DFT results

According to r2SCAN + spin-orbit coupling, mobile electrons in La<sub>2</sub>AuP<sub>2</sub>O (C2/m, #12) (remark: The undoped crystal's own electrons and holes change the coefficient by 10 μV/K or more up to 10¹⁹ per cm³ at 300 K, up to 10²⁰ at 600 K and up to 10²⁰ at 900 K, and the second set's often at heavier doping and lower temperature too. Those values hang on the gap, and on giving electrons and holes the same relaxation time. r2SCAN usually makes a gap too narrow. HSE06 gives these bands a gap of 0.18 eV) has a Seebeck coefficient at 300 K (doping 1e+18 per cm³) of -60 μV/K, a Seebeck coefficient at 300 K (doping 1e+19 per cm³) of -107 μV/K, a Seebeck coefficient at 300 K (doping 1e+20 per cm³) of -130 μV/K and a Seebeck coefficient at 300 K (doping 1e+21 per cm³) of -35 μV/K.
At the HSE06 + spin-orbit coupling level, mobile electrons in NaLa(SO<sub>4</sub>)<sub>2</sub> (P-1, #2) (remark: The electrons are so heavy that they may hop rather than move in bands, which the calculation assumes) shows a Seebeck coefficient at 300 K (doping 1e+18 per cm³) of -753 μV/K, a Seebeck coefficient at 300 K (doping 1e+19 per cm³) of -555 μV/K and a Seebeck coefficient at 300 K (doping 1e+20 per cm³) of -356 μV/K.
According to r2SCAN + spin-orbit coupling, holes in BaNb2V2O11 (R-3m) has a Seebeck coefficient at 300 K (doping 1e+18 per cm³) of 613 μV/K, a Seebeck coefficient at 300 K (doping 1e+19 per cm³) of 415 μV/K, a Seebeck coefficient at 300 K (doping 1e+20 per cm³) of 221 μV/K and a Seebeck coefficient at 300 K (doping 1e+21 per cm³) of 108 μV/K.
According to HSE06 + spin-orbit coupling, holes in LiP (P2<sub>1</sub>/c, #14) has a Seebeck coefficient at 300 K (doping 1e+18 per cm³) of 533 μV/K, a Seebeck coefficient at 300 K (doping 1e+19 per cm³) of 336 μV/K, a Seebeck coefficient at 300 K (doping 1e+20 per cm³) of 154 μV/K and a Seebeck coefficient at 300 K (doping 1e+21 per cm³) of 49 μV/K.